- hexagonal NiSe in P6₃/mmc, hexagonal: r²SCAN cell volume (4 atoms) 60.90 Å³, volume per atom 15.23 Å³
- Ta2WSi6 in C222: rev-vdW-DF2 cell volume (18 atoms) 256.1 Å³
- ZnI2 in P1: r2SCAN+rVV10 cell volume (Z = 4) 432.2 Å³, volume per atom 36.02 Å³
- C1 Hf2 N1 in I4₁/amd, tetragonal: r²SCAN cell volume (16 atoms) 192.8 Å³, volume per atom 12.05 Å³